First-principles data

Ti3SnO8 in C222 / PET-OMAD-S (machine-learned potential) / bulk modulus B: 177 GPa
Al2AmS4 in Cccm / r²SCAN / 3p orbital population per Al atom (occupied states): 1.6 / 6d orbital population per Am atom (occupied states): 1.4 / 5f orbital population per Am atom (occupied states): 7.0 / DOS-weighted average of E − E_VBM over occupied Am 5f states: -0.15 eV / 3p orbital population per S atom (occupied states): 4.7 / DOS-weighted average of E − E_VBM over occupied S 3p states: -4.50 eV
Nb2MoRh in Fm-3m / PBEsol / frequency of the lowest Γ-point optical mode (negative values denote imaginary frequencies): 159.9 cm-1
K3CuCl5 in I422 / r²SCAN+U+rVV10 / volume: 26.9 A^3/atom
AgYSSe in R3m / PBEsol / bulk modulus B: 73 GPa
Pd4Cu in I4/mmm / G₀W₀@r²SCAN / G0W0 electron lifetime at 2 eV: 7.4 fs / G0W0 electron inelastic mean free path at 2 eV: 8.6 nm / G0W0 electron inelastic mean free path at 5 eV: 2.78 nm / G0W0 quasiparticle lifetime of holes 2 eV below the Fermi level: 1.7 fs / hole IMFP at 2 eV (G0W0): 0.5 nm
C16H26Cl2N4O4Pt in P-1 / r²SCAN+rVV10 / me* at 5° from c: 1.6 m_e / me* at 19° from b: 16 m_e / me* at 2° from the (100) plane normal: 38 m_e
cubic perovskite CaNbO3 in Pm-3m / r²SCAN / volume: 12.8 A^3/atom
film of Au3Ir on a-Al2O3 / r²SCAN with HSE06 band edges (remark: a learned potential made the glass; doubtful) / ΦBp: 3.29 eV
Ni12In3Sb in P4/mmm / r²SCAN / average QTAIM charge of Ni: -0.16 e / average QTAIM charge of In: 0.54 e / average QTAIM charge of Sb: 0.35 e
PdAg3Au3In5 in P3m1 / HSE06 / formation energy: -0.11 eV per atom
EuFe4Al8 in I4/mmm / r²SCAN / normalized volume derivative of the magnetic moment, (V/M)(dM/dV): 0.97 / bulk modulus under hydrostatic loading: 103 GPa
Mg2HfO4 in C2/m, hafnium interstitial (Hf_i) / r²SCAN with HSE06 band edges (remark: further charges may be stable) / trap depth Ec − Et (4+/3+): 1.73 eV / trap level Et − Ev (3+/2+): 4.61 eV / trap depth Ec − Et (3+/2+): 0.88 eV
RbIrS2 in R-3m / HSE06 / computed bandgap: 2.28 eV
LuGaO3 in P6_3/mmc / r²SCAN / electron density-of-states effective mass: 0.34 m_e / effective conduction band density of states (300 K): 5e+18 cm⁻³ / E_CB2 − E_CB1: 1.11 eV / mh: 1.4 m_e / hole DOS mass mdh: 2.1 m_e / effective density of states in the valence band at 300 K: 7.5e+19 cm⁻³
Zr3C2S in P6_3/mmc / r²SCAN / electronic DOS at the Fermi energy: 0.18 per eV per atom
Zr2RuPt5 in Pbam / r²SCAN / electronic DOS at the Fermi energy: 0.58 per eV per atom
Mn2CoGa in P4/nmm, elements: metals / r²SCAN / lowest formation energy of an AB + BA antisite defect pair: 0.62 eV
NiRuZnGe in F-43m / r²SCAN / Ni 3d partial density of states at the Fermi level per eV per Ni atom: 0.58 / Ru 4d partial density of states at the Fermi level per eV per Ru atom: 0.73 / Zn 3d partial density of states at the Fermi level per eV per Zn atom: 0.011 / Ge 4s partial density of states at the Fermi level per eV per Ge atom: 0.047 / Ge 4p partial density of states at the Fermi level per eV per Ge atom: 0.26
NaCaSiO3(OH) in P2_1, silicon interstitial (Si_i) / r²SCAN with HSE06 band edges / trap level Et − Ev (4+/2+): 2.99 eV / trap depth Ec − Et (4+/2+): 3.30 eV / trap level Et − Ev (1-/2-): 5.47 eV / trap depth Ec − Et (1-/2-): 0.82 eV
V2O(PO4)2 in Pnma / r²SCAN+U / effective density of states in the valence band at 300 K: 9.2e+20 cm⁻³ / VB1–VB2 splitting in the spin channel of the VBM: 0.00 eV / energy separation between the spin-up and spin-down valence-band maxima: 1.16 eV
ordered MgSn0.75Ge0.25Sb2 in P1 / LDA (remark: doubtful: the gap is so narrow that the bands may be inverted) / average electron effective mass: 0.03 m_e
PtSe in R-3m / r²SCAN+rVV10 / formation energy: -0.32 eV per atom
La2ZnAl in Pmm2 / r²SCAN / volume: 26.1 A^3/atom
MgCoNiGa in F-43m / r²SCAN / normalized volume derivative of the magnetic moment, (V/M)(dM/dV): 1.46 / bulk modulus under hydrostatic loading: 126 GPa
La3PtGe in Pnma / r²SCAN / total ms (with SOC): 0.69 μB per formula unit
Ba3NpHf2O9 in P-3m1 / r²SCAN / magnitude of the spin contribution to the neptunium magnetic moment in the presence of SOC: 2.42 μB
UTaB4 in P6/mmm / r²SCAN / mean atoms-in-molecules (AIM) basin volume for U: 16.7 Å^3 / mean atoms-in-molecules (AIM) basin volume for Ta: 11.3 Å^3 / mean atoms-in-molecules (AIM) basin volume for B: 8.1 Å^3
BaPtSn in P2_13 / r²SCAN / density ρ: 8.204 g/cm3 / average nearest-neighbor distance: 2.828 Å / cell parameter a: 7.148 Å / average of the 4 shortest interatomic distances from the Ba site: 3.462 Å
Nb2Be17 in R-3m / r²SCAN with spin–orbit coupling (remark: The undoped crystal's own electrons and holes change the coefficient by 10 μV/K or more up to 10²¹ per cm³ at 300 K, up to 10²¹ at 600 K and up to 10²¹ at 900 K, and the second set's often at heavier doping and lower temperature too. Those values hang on the overlap, and on giving electrons and holes the same relaxation time) / undoped electrical conductivity over relaxation time along the a axis at 300 K: 380 ×10¹⁸ per Ω m s / undoped electrical conductivity over relaxation time along the a axis at 600 K: 370 ×10¹⁸ per Ω m s / undoped electrical conductivity over relaxation time along the a axis at 900 K: 350 ×10¹⁸ per Ω m s / intrinsic c-axis conductivity normalised by the relaxation time τ at 300 K: 430 ×10¹⁸ per Ω m s / intrinsic c-axis conductivity normalised by the relaxation time τ at 600 K: 420 ×10¹⁸ per Ω m s / intrinsic c-axis conductivity normalised by the relaxation time τ at 900 K: 410 ×10¹⁸ per Ω m s
BaRhAs2 in Cmcm / r²SCAN / average QTAIM charge of Ba: 1.29 e / average QTAIM charge of Rh: -0.35 e / average QTAIM charge of As: -0.47 e
CaMgZn17 in R3m / r²SCAN / hyperbolic window width: 0.00 eV / mean ε2 over 800–2500 nm (interband only, no Drude term): 73